First-principles data

## ordered Cs0.5Li0.5Cl (P4/nmm)
r2SCAN results
conventional cell volume: 226.9 Å³
number of atoms in the cell: 8

## PtTiZrHfS8 (P2/m)
MACE-MPA-0+D3(BJ) (machine-learned potential) results
cell volume V: 243.2 Å³
number of formula units Z: 1